Simulation summary

orthorhombic Ba<sub>2</sub>SeS (Pmmn, #59) by r2SCAN+rVV10 → vib. entropy (50 K) 25.6 J/(mol K), vib. entropy (100 K) 69.6 J/(mol K), vib. entropy (200 K) 130.4 J/(mol K), vib. entropy (298 K) 168.4 J/(mol K), vib. entropy (600 K) 237.2 J/(mol K), vib. entropy (1000 K) 288.0 J/(mol K)
rhombohedral TbH<sub>2</sub>Br (R-3m, #166) by r2SCAN+rVV10 → molar heat capacity at constant volume at 50 K 20.4 J/(mol K), molar heat capacity at constant volume at 100 K 38.4 J/(mol K), molar heat capacity at constant volume at 200 K 50.0 J/(mol K), molar heat capacity at constant volume at 298 K 59.2 J/(mol K), molar heat capacity at constant volume at 600 K 80.8 J/(mol K), molar heat capacity at constant volume at 1000 K 91.2 J/(mol K)
orthorhombic Li2Ca7TlN2 (Cmmm) by r2SCAN → energy above the hull (EAH) 10 meV per atom, atomisation energy per atom 3.01 eV/atom, N(E<sub>F</sub>) 0.51 per eV per atom, γ<sub>band</sub> 14.5 mJ/(mol K²), crystal density 2.80 g/cm^3, formation energy with SOC -0.579 eV/atom
tetragonal Ti<sub>3</sub>WC<sub>4</sub> (I4/mmm, #139) by r2SCAN+DMFT at 600 K with a fixed double counting → proportion of states on the magnetic ions at the poorer edge of the DMFT band gap, defined as 0 if the gap is absent or set by a broad band 0.00 %, electronic heat capacity coefficient by DMFT 5.36 mJ/(mol K²)